Ca<sub>2</sub>InO<sub>8</sub>Rh<sub>3</sub> [R3m, rhombohedral] by DFT-r2SCAN -> stiffness matrix element C<sub>11</sub> 240 GPa, stiffness matrix element C<sub>12</sub> 145 GPa, stiffness matrix element C<sub>13</sub> 113 GPa, stiffness matrix element C<sub>33</sub> 199 GPa, stiffness matrix element C<sub>44</sub> 21.0 GPa, stiffness matrix element C<sub>14</sub> 15.7 GPa
Ga<sub>12</sub>TiY<sub>3</sub> [P4/mmm, tetragonal] by DFT-r2SCAN -> stiffness matrix element C<sub>11</sub> 137 GPa, stiffness matrix element C<sub>12</sub> 50.5 GPa, stiffness matrix element C<sub>13</sub> 50.1 GPa, stiffness matrix element C<sub>33</sub> 129 GPa, stiffness matrix element C<sub>44</sub> 37.5 GPa, stiffness matrix element C<sub>66</sub> 34.4 GPa
C<sub>4</sub>Hf<sub>3</sub>Zr [Pm-3m, cubic] by DFT-r2SCAN -> stiffness matrix element C<sub>11</sub> 508 GPa, stiffness matrix element C<sub>12</sub> 109 GPa, stiffness matrix element C<sub>44</sub> 182 GPa
Al<sub>2</sub>Ti<sub>5</sub> [C2/m, monoclinic] by DFT-r2SCAN -> stiffness matrix element C<sub>46</sub> -1.1 GPa
F<sub>4</sub>Sr [C2/m, monoclinic] by DFT-r2SCAN -> stiffness matrix element C<sub>46</sub> 7.9 GPa
BaGeO<sub>4</sub>Pb [P2<sub>1</sub>2<sub>1</sub>2<sub>1</sub>, orthorhombic] by DFT-r2SCAN -> stiffness matrix element C<sub>44</sub> 33.4 GPa, stiffness matrix element C<sub>55</sub> 33.5 GPa, stiffness matrix element C<sub>66</sub> 29.8 GPa
Bi<sub>13</sub>O<sub>20</sub> [I23, cubic] by DFT-r2SCAN -> stiffness matrix element C<sub>11</sub> 122 GPa, stiffness matrix element C<sub>12</sub> 24.9 GPa, stiffness matrix element C<sub>44</sub> 25.1 GPa
germanium dibromide (GeBr<sub>2</sub>) [P2<sub>1</sub>/c, monoclinic] by r²SCAN+rVV10 -> stiffness matrix element C<sub>44</sub> 9.4 GPa, stiffness matrix element C<sub>55</sub> 5.4 GPa, stiffness matrix element C<sub>66</sub> 10.0 GPa, stiffness matrix element C<sub>15</sub> -0.7 GPa, stiffness matrix element C<sub>25</sub> 0.9 GPa, stiffness matrix element C<sub>35</sub> -2.8 GPa
OSc<sub>4</sub> [Pm-3m, cubic] by DFT-r2SCAN -> stiffness matrix element C<sub>11</sub> 122 GPa, stiffness matrix element C<sub>12</sub> 64.7 GPa, stiffness matrix element C<sub>44</sub> 74.2 GPa
MoCoB3 [Cmcm] by DFT-r2SCAN -> stiffness matrix element C<sub>11</sub> 527 GPa, stiffness matrix element C<sub>12</sub> 204 GPa, stiffness matrix element C<sub>13</sub> 192 GPa, stiffness matrix element C<sub>22</sub> 619 GPa, stiffness matrix element C<sub>23</sub> 181 GPa, stiffness matrix element C<sub>33</sub> 592 GPa
GaGeN<sub>2</sub>Ti<sub>4</sub> [P-6m2, hexagonal] by DFT-r2SCAN -> stiffness matrix element C<sub>11</sub> 301 GPa, stiffness matrix element C<sub>12</sub> 95.5 GPa, stiffness matrix element C<sub>13</sub> 122 GPa, stiffness matrix element C<sub>33</sub> 313 GPa, stiffness matrix element C<sub>44</sub> 132 GPa
ZrInAl2 [I-4m2] by DFT-r2SCAN -> stiffness matrix element C<sub>11</sub> 179 GPa, stiffness matrix element C<sub>12</sub> 87.5 GPa, stiffness matrix element C<sub>13</sub> 45.9 GPa, stiffness matrix element C<sub>33</sub> 193 GPa, stiffness matrix element C<sub>44</sub> 83.0 GPa, stiffness matrix element C<sub>66</sub> 113 GPa
β-barium metaphosphate by DFT-r2SCAN -> stiffness matrix element C<sub>11</sub> 133 GPa, stiffness matrix element C<sub>12</sub> 32.3 GPa, stiffness matrix element C<sub>13</sub> 25.3 GPa, stiffness matrix element C<sub>22</sub> 76.3 GPa, stiffness matrix element C<sub>23</sub> 22.8 GPa, stiffness matrix element C<sub>33</sub> 83.5 GPa
MoO<sub>2</sub>V [Pc, monoclinic] by r²SCAN+U -> stiffness matrix element C<sub>44</sub> 76.5 GPa, stiffness matrix element C<sub>55</sub> 64.6 GPa, stiffness matrix element C<sub>66</sub> 50.2 GPa, stiffness matrix element C<sub>15</sub> 61.6 GPa, stiffness matrix element C<sub>25</sub> 2.7 GPa, stiffness matrix element C<sub>35</sub> -5.7 GPa
tetragonal copper manganese arsenide by DFT-r2SCAN -> stiffness matrix element C<sub>11</sub> 141 GPa, stiffness matrix element C<sub>12</sub> 25.6 GPa, stiffness matrix element C<sub>13</sub> 71.2 GPa, stiffness matrix element C<sub>33</sub> 183 GPa, stiffness matrix element C<sub>44</sub> 34.7 GPa, stiffness matrix element C<sub>66</sub> 20.9 GPa
Rb<sub>2</sub>CrCl<sub>5</sub>·H<sub>2</sub>O [Pnma, orthorhombic] by r²SCAN+U -> stiffness matrix element C<sub>11</sub> 26.2 GPa, stiffness matrix element C<sub>12</sub> 12.2 GPa, stiffness matrix element C<sub>13</sub> 9.0 GPa, stiffness matrix element C<sub>22</sub> 29.6 GPa, stiffness matrix element C<sub>23</sub> 15.2 GPa, stiffness matrix element C<sub>33</sub> 13.5 GPa
Y2CuSn2 [C2/m] by DFT-r2SCAN -> stiffness matrix element C<sub>46</sub> -1.1 GPa
LaP<sub>3</sub>Sc<sub>2</sub> [P-3m1, trigonal] by DFT-r2SCAN -> stiffness matrix element C<sub>11</sub> 159 GPa, stiffness matrix element C<sub>12</sub> 49.1 GPa, stiffness matrix element C<sub>13</sub> 59.9 GPa, stiffness matrix element C<sub>33</sub> 157 GPa, stiffness matrix element C<sub>44</sub> 68.3 GPa, stiffness matrix element C<sub>14</sub> 15.9 GPa
PuF3 [P63/mmc] by DFT-r2SCAN -> stiffness matrix element C<sub>11</sub> 204 GPa, stiffness matrix element C<sub>12</sub> 124 GPa, stiffness matrix element C<sub>13</sub> 61.5 GPa, stiffness matrix element C<sub>33</sub> 288 GPa, stiffness matrix element C<sub>44</sub> 25.1 GPa
Hf2MnPd9 [P4/mmm] by DFT-r2SCAN -> stiffness matrix element C<sub>11</sub> 250 GPa, stiffness matrix element C<sub>12</sub> 144 GPa, stiffness matrix element C<sub>13</sub> 145 GPa, stiffness matrix element C<sub>33</sub> 242 GPa, stiffness matrix element C<sub>44</sub> 103 GPa, stiffness matrix element C<sub>66</sub> 104 GPa
F<sub>11</sub>Mn<sub>6</sub>O [Cm, monoclinic] by r²SCAN+U and HSE06 -> stiffness matrix element C<sub>46</sub> 8.1 GPa
SrNi(CN)<sub>4</sub>·5H<sub>2</sub>O [C2/m, monoclinic] by r²SCAN+rVV10 -> stiffness matrix element C<sub>44</sub> 0.8 GPa, stiffness matrix element C<sub>55</sub> 2.7 GPa, stiffness matrix element C<sub>66</sub> 8.7 GPa, stiffness matrix element C<sub>15</sub> -8.4 GPa, stiffness matrix element C<sub>25</sub> -2.1 GPa, stiffness matrix element C<sub>35</sub> -3.3 GPa
GdCu2 [Imma] by DFT-r2SCAN -> stiffness matrix element C<sub>44</sub> 15.9 GPa, stiffness matrix element C<sub>55</sub> 27.9 GPa, stiffness matrix element C<sub>66</sub> 15.7 GPa
K<sub>2</sub>O<sub>6</sub>Si<sub>2</sub>Zn [C222<sub>1</sub>, orthorhombic] by DFT-r2SCAN -> stiffness matrix element C<sub>11</sub> 58.5 GPa, stiffness matrix element C<sub>12</sub> 35.9 GPa, stiffness matrix element C<sub>13</sub> 39.2 GPa, stiffness matrix element C<sub>22</sub> 111 GPa, stiffness matrix element C<sub>23</sub> 39.4 GPa, stiffness matrix element C<sub>33</sub> 151 GPa
AgCuGeTe<sub>4</sub>Zn [I-4, tetragonal] by r²SCAN+rVV10 -> stiffness matrix element C<sub>16</sub> -0.5 GPa
Al<sub>3</sub>CuLa<sub>2</sub>Pd<sub>4</sub> [P-4m2, tetragonal] by DFT-r2SCAN -> stiffness matrix element C<sub>11</sub> 132 GPa, stiffness matrix element C<sub>12</sub> 76.5 GPa, stiffness matrix element C<sub>13</sub> 96.8 GPa, stiffness matrix element C<sub>33</sub> 129 GPa, stiffness matrix element C<sub>44</sub> 28.0 GPa, stiffness matrix element C<sub>66</sub> 10.2 GPa
SiSn<sub>2</sub>Sr<sub>8</sub> [C2/m, monoclinic] by DFT-r2SCAN -> stiffness matrix element C<sub>46</sub> 0.7 GPa
NbTe<sub>3</sub> [Cmcm, orthorhombic] by r²SCAN+rVV10 -> stiffness matrix element C<sub>11</sub> 117 GPa, stiffness matrix element C<sub>12</sub> 9.3 GPa, stiffness matrix element C<sub>13</sub> 28.6 GPa, stiffness matrix element C<sub>22</sub> 52.5 GPa, stiffness matrix element C<sub>23</sub> 21.5 GPa, stiffness matrix element C<sub>33</sub> 146 GPa
CuS<sub>4</sub>SrTa [P2<sub>1</sub>/m, monoclinic] by r²SCAN+rVV10 -> stiffness matrix element C<sub>46</sub> -0.7 GPa
Ag6GeO4(SO4) [I41/amd] by DFT-r2SCAN -> stiffness matrix element C<sub>11</sub> 97.6 GPa, stiffness matrix element C<sub>12</sub> 68.5 GPa, stiffness matrix element C<sub>13</sub> 70.2 GPa, stiffness matrix element C<sub>33</sub> 109 GPa, stiffness matrix element C<sub>44</sub> 26.5 GPa, stiffness matrix element C<sub>66</sub> 24.8 GPa
Ge<sub>2</sub>Ir<sub>7</sub>La<sub>3</sub> [R-3m, rhombohedral] by DFT-r2SCAN -> stiffness matrix element C<sub>11</sub> 298 GPa, stiffness matrix element C<sub>12</sub> 119 GPa, stiffness matrix element C<sub>13</sub> 131 GPa, stiffness matrix element C<sub>33</sub> 321 GPa, stiffness matrix element C<sub>44</sub> 63.8 GPa, stiffness matrix element C<sub>14</sub> 13.9 GPa
Co<sub>8</sub>Pt<sub>3</sub> [C2/m, monoclinic] by DFT-r2SCAN -> stiffness matrix element C<sub>44</sub> 138 GPa, stiffness matrix element C<sub>55</sub> 82.9 GPa, stiffness matrix element C<sub>66</sub> 128 GPa, stiffness matrix element C<sub>15</sub> -37.4 GPa, stiffness matrix element C<sub>25</sub> -2.9 GPa, stiffness matrix element C<sub>35</sub> 40.9 GPa